Calculated properties

| compound | symmetry | system | theory | result | experiment |
|---|---|---|---|---|---|
| Mn4Rh3Pt | I4/mmm | - | r2SCAN, harmonic | first phonon band gap edge ratio from r2SCAN (upper/lower, 1 when there is no gap) 1; ZPVE (r²SCAN) 31.5 meV atom⁻¹; r2SCAN vibrational entropy at 298 K 258.4 J/(mol K) | - |
| Ge | P43212 | - | r2SCAN, harmonic | first phonon band gap edge ratio from r2SCAN (upper/lower, 1 when there is no gap) 1; ZPVE (r²SCAN) 32.6 meV atom⁻¹; r2SCAN vibrational entropy at 298 K 33.0 J/(mol K) | Ge (cubic, Fd-3m): standard entropy 31.09 J/(mol K) (298.15 K) |
| Cu3Au-type Pd3Sn | - | element: Pd | r2SCAN, harmonic | first phonon band gap edge ratio from r2SCAN (upper/lower, 1 when there is no gap) 1; ZPVE (r²SCAN) 23.3 meV atom⁻¹; r2SCAN vibrational entropy at 298 K 158.4 J/(mol K); mean vibration frequency of palladium atoms with the r²SCAN meta-GGA 128 cm^-1; Pd-sublattice mean force constant at the r2SCAN level 115 N/m; r2SCAN rms vibrational amplitude of Pd per Cartesian direction at 0 K 0.0383 Å | - |
| Cu2Te3 | Pmma | element: Cu | r2SCAN, harmonic | first phonon band gap edge ratio from r2SCAN (upper/lower, 1 when there is no gap) 1; ZPVE (r²SCAN) 19.5 meV atom⁻¹; r2SCAN vibrational entropy at 298 K 227.0 J/(mol K); mean vibration frequency of copper atoms with the r²SCAN meta-GGA 117 cm^-1; Cu-sublattice mean force constant at the r2SCAN level 61 N/m; r2SCAN rms vibrational amplitude of Cu per Cartesian direction at 0 K 0.0552 Å | - |
| HgCdTeSe | R3m | - | r2SCAN+rVV10, harmonic | first phonon band gap edge ratio from r2SCAN (upper/lower, 1 when there is no gap) 1; ZPVE (r²SCAN) 18.7 meV atom⁻¹; r2SCAN vibrational entropy at 298 K 200.0 J/(mol K) | - |
| Ba2FeO3I | P4/nmm | - | harmonic phonons (r2SCAN+rVV10, with PBEsol+U's Born charges) | first phonon band gap edge ratio from r2SCAN (upper/lower, 1 when there is no gap) 1.18; ZPVE (r²SCAN) 40.9 meV atom⁻¹; r2SCAN vibrational entropy at 298 K 213.5 J/(mol K); isochoric heat capacity at 298 K from r2SCAN harmonic lattice dynamics 155.4 J/(mol K) | - |
| ordered Ba0.1Ca0.9Ir2 | P-3m1 | - | r2SCAN, harmonic | first phonon band gap edge ratio from r2SCAN (upper/lower, 1 when there is no gap) 1.03; ZPVE (r²SCAN) 26.8 meV atom⁻¹; r2SCAN vibrational entropy at 298 K 109.5 J/(mol K) | - |
| Sc2Ti5Ge2N10 | P-3m1 | - | r2SCAN+rVV10, harmonic | first phonon band gap edge ratio from r2SCAN (upper/lower, 1 when there is no gap) 1.11; ZPVE (r²SCAN) 77.5 meV atom⁻¹; r2SCAN vibrational entropy at 298 K 276 J/(mol K) | - |
| LuSnSbO6 | P312 | - | r2SCAN, harmonic | first phonon band gap edge ratio from r2SCAN (upper/lower, 1 when there is no gap) 1.11; ZPVE (r²SCAN) 69.6 meV atom⁻¹; r2SCAN vibrational entropy at 298 K 167.4 J/(mol K) | - |
| CaZnAlSbO6 | P4_2/n | - | r2SCAN, harmonic | first phonon band gap edge ratio from r2SCAN (upper/lower, 1 when there is no gap) 1; ZPVE (r²SCAN) 71.4 meV atom⁻¹; r2SCAN vibrational entropy at 298 K 168 J/(mol K); CV per unit volume at 298 K (r²SCAN, harmonic) 2.95 MJ/(m³·K) | - |
| Ba7CaW8O32 | I-4 | - | r2SCAN, harmonic | first phonon band gap edge ratio from r2SCAN (upper/lower, 1 when there is no gap) 1.2; ZPVE (r²SCAN) 63.8 meV atom⁻¹; r2SCAN vibrational entropy at 298 K 1229 J/(mol K) | - |
| LiInS2 | Pna21 | - | r2SCAN, harmonic | first phonon band gap edge ratio from r2SCAN (upper/lower, 1 when there is no gap) 1.29; ZPVE (r²SCAN) 43.0 meV atom⁻¹; r2SCAN vibrational entropy at 298 K 114.0 J/(mol K) | - |
| trifluorosulfonium tetrafluoroborate ((SF3)(BF4)) | R3 | - | r2SCAN+rVV10, harmonic | first phonon band gap edge ratio from r2SCAN (upper/lower, 1 when there is no gap) 1.62; ZPVE (r²SCAN) 79.0 meV atom⁻¹; r2SCAN vibrational entropy at 298 K 216.0 J/(mol K) | - |
| Ag2ZnSiSe4 | I-4 | - | r2SCAN+rVV10, harmonic | first phonon band gap edge ratio from r2SCAN (upper/lower, 1 when there is no gap) 1.66; ZPVE (r²SCAN) 29.5 meV atom⁻¹; r2SCAN vibrational entropy at 298 K 317.6 J/(mol K) | - |
| Cs2AgAu | Fm-3m | element: Ag | r2SCAN+rVV10, harmonic | first phonon band gap edge ratio from r2SCAN (upper/lower, 1 when there is no gap) 1; ZPVE (r²SCAN) 8.8 meV atom⁻¹; r2SCAN vibrational entropy at 298 K 256.4 J/(mol K); mean vibration frequency of silver atoms with the r²SCAN meta-GGA 47 cm^-1; Ag-sublattice mean force constant at the r2SCAN level 16 N/m; r2SCAN rms vibrational amplitude of Ag per Cartesian direction at 0 K 0.0638 Å | - |
| MgHfAgB3 | P-3m1 | element: Ag | r2SCAN, harmonic | first phonon band gap edge ratio from r2SCAN (upper/lower, 1 when there is no gap) 1.23; ZPVE (r²SCAN) 74.3 meV atom⁻¹; r2SCAN vibrational entropy at 298 K 121.8 J/(mol K); mean vibration frequency of silver atoms with the r²SCAN meta-GGA 81 cm^-1; Ag-sublattice mean force constant at the r2SCAN level 47 N/m; r2SCAN rms vibrational amplitude of Ag per Cartesian direction at 0 K 0.0471 Å | - |
| ordered Hg0.25Cd0.75S | P-43m | - | r2SCAN+rVV10, harmonic | first phonon band gap edge ratio from r2SCAN (upper/lower, 1 when there is no gap) 1.59; ZPVE (r²SCAN) 31.4 meV atom⁻¹; r2SCAN vibrational entropy at 298 K 76.8 J/(mol K) | - |
| SrTeO4 | Pbcn | - | r2SCAN, harmonic | first phonon band gap edge ratio from r2SCAN (upper/lower, 1 when there is no gap) 1.04; ZPVE (r²SCAN) 67.4 meV atom⁻¹; r2SCAN vibrational entropy at 298 K 126.0 J/(mol K) | - |
| GaAl2Te3 | C2/m | - | r2SCAN+rVV10, harmonic | first phonon band gap edge ratio from r2SCAN (upper/lower, 1 when there is no gap) 1.25; ZPVE (r²SCAN) 31.3 meV atom⁻¹; r2SCAN vibrational entropy at 298 K 222.6 J/(mol K) | - |
| DyFeB4 | Cmmm | - | r2SCAN, harmonic | first phonon band gap edge ratio from r2SCAN (upper/lower, 1 when there is no gap) 1.17; ZPVE (r²SCAN) 88.7 meV atom⁻¹; r2SCAN vibrational entropy at 298 K 82.8 J/(mol K) | - |
| Sc3GaO6 | R-3 | - | r2SCAN, harmonic | first phonon band gap edge ratio from r2SCAN (upper/lower, 1 when there is no gap) 1.02; ZPVE (r²SCAN) 70.3 meV atom⁻¹; r2SCAN vibrational entropy at 298 K 159 J/(mol K) | - |
| ScZr2Ti3CuTe2 | Amm2 | element: Te | r2SCAN+rVV10, harmonic | first phonon band gap edge ratio from r2SCAN (upper/lower, 1 when there is no gap) 1; ZPVE (r²SCAN) 33.2 meV atom⁻¹; r2SCAN vibrational entropy at 298 K 279.9 J/(mol K); mean vibration frequency of tellurium atoms with the r²SCAN meta-GGA 144 cm^-1; Te-sublattice mean force constant at the r2SCAN level 176 N/m; r2SCAN rms vibrational amplitude of Te per Cartesian direction at 0 K 0.0325 Å | - |
| In2Ge2O7 | Fd-3m | - | r2SCAN, harmonic | first phonon band gap edge ratio from r2SCAN (upper/lower, 1 when there is no gap) 1; ZPVE (r²SCAN) 71.6 meV atom⁻¹; r2SCAN vibrational entropy at 298 K 204 J/(mol K) | - |
| Sr2Zr7O16 | R-3 | - | r2SCAN, harmonic | first phonon band gap edge ratio from r2SCAN (upper/lower, 1 when there is no gap) 1.04; ZPVE (r²SCAN) 65.2 meV atom⁻¹; r2SCAN vibrational entropy at 298 K 468 J/(mol K) | - |
| BeCdSi2As4 | I-4 | - | r2SCAN, harmonic | first phonon band gap edge ratio from r2SCAN (upper/lower, 1 when there is no gap) 1.42; ZPVE (r²SCAN) 44.9 meV atom⁻¹; r2SCAN vibrational entropy at 298 K 221.6 J/(mol K) | - |
| normal spinel magnesium aluminate (MgAl2O4) | - | - | r2SCAN, harmonic | first phonon band gap edge ratio from r2SCAN (upper/lower, 1 when there is no gap) 1; ZPVE (r²SCAN) 88.1 meV atom⁻¹; r2SCAN vibrational entropy at 298 K 79.1 J/(mol K) | standard entropy 80.63 J/(mol K) (spinel, 298 K, calorimetry) |
| BaZnH4 | Pnma | - | r2SCAN, harmonic | first phonon band gap edge ratio from r2SCAN (upper/lower, 1 when there is no gap) 2.46; ZPVE (r²SCAN) 123.3 meV atom⁻¹; r2SCAN vibrational entropy at 298 K 106.2 J/(mol K) | - |
| Ti3Ni11H2 | Cmmm | - | r2SCAN, harmonic | first phonon band gap edge ratio from r2SCAN (upper/lower, 1 when there is no gap) 2.08; ZPVE (r²SCAN) 50.9 meV atom⁻¹; r2SCAN vibrational entropy at 298 K 382 J/(mol K); CV per unit volume at 298 K (r²SCAN, harmonic) 3.48 MJ/(m³·K) | - |
| Ca2Ru2Al2B | I4/mmm | - | r2SCAN+rVV10, harmonic | first phonon band gap edge ratio from r2SCAN (upper/lower, 1 when there is no gap) 1.03; ZPVE (r²SCAN) 46.8 meV atom⁻¹; r2SCAN vibrational entropy at 298 K 181.3 J/(mol K) | - |
| Sr2TaO4 | I4/mmm | - | r2SCAN+rVV10, harmonic | first phonon band gap edge ratio from r2SCAN (upper/lower, 1 when there is no gap) 1.15; ZPVE (r²SCAN) 51.2 meV atom⁻¹; r2SCAN vibrational entropy at 298 K 182.7 J/(mol K) | - |
| BiZr2O2 | I4/mmm | - | r2SCAN+rVV10, harmonic | first phonon band gap edge ratio from r2SCAN (upper/lower, 1 when there is no gap) 1.26; ZPVE (r²SCAN) 48.2 meV atom⁻¹; r2SCAN vibrational entropy at 298 K 133.5 J/(mol K) | - |
| orthorhombic strontium stannate (SrSnO3) | Pnma | - | r2SCAN, harmonic | first phonon band gap edge ratio from r2SCAN (upper/lower, 1 when there is no gap) 1.09; ZPVE (r²SCAN) 57.9 meV atom⁻¹; r2SCAN vibrational entropy at 298 K 112.0 J/(mol K) | - |